anisotropic Eliashberg theory in r2SCAN predicts that CrRu5B12 in P-62m (spin-orbit: if heavy) has an anisotropic Eliashberg Tc (r2SCAN, with any spin-orbit correction) of 0.0 K.